Calculated properties

According to r2SCAN, ScHfSb2 (R-3m) has an absorption cross section per unit volume of a small sphere in water from 400 to 700 nm of 13 μm²/μm³ and an absorption cross section per unit volume of a small sphere in water from 700 to 1350 nm of 8.7 μm²/μm³.
At the r2SCAN+rVV10 level, Ca3Ru (Cmcm) shows a minimum Ca–Ru interatomic distance of 2.84 Å.
At the r2SCAN level, Pd6GeSb2 (P-62m) shows an enthalpy of formation of -0.46 eV/atom.
According to rev-vdW-DF2, WOBr2I2 (P-1) (P-1 order with 71% unlike pairs) (remark: doubtful: the gap is so narrow that the bands may be inverted) has a CBM effective mass of 0.34 m_e.
At the r2SCAN+U level, CrAsO4 (I4_1md) shows a CBM effective mass of 0.48 m_e.
According to r2SCAN, CoAsP (Pmn2_1) has a V/N of 14.1 Å^3/atom.
According to r2SCAN, Co4GeB (Pnma) has a V/N of 10.3 Å^3/atom.
According to r2SCAN, TaV5W6 (Immm) has a V/N of 14.8 Å^3/atom.